HSE06 hybrid DFT run on Sr3GeO4(O2) in Cmc21 finished: calculated lowest direct bandgap = 4.58 eV, calculated E_g^SOC = 4.58 eV